{"compound": "WAl3", "space_group": "I4/mmm", "method": "r2SCAN", "cell volume [Å³]": 119.4, "number of atoms in the cell": 8}
{"compound": "Ag3Cu3Pt", "space_group": "Cmcm", "method": "PBEsol", "cell volume V [Å³]": 396.5, "number of formula units Z": 4}